Simulation summary

With HSE06, we obtain for Mg3NiO4 (space group Pm-3m, #221) (+3% uniaxial strain along [110]) a net moment of 0.00 μB/atom.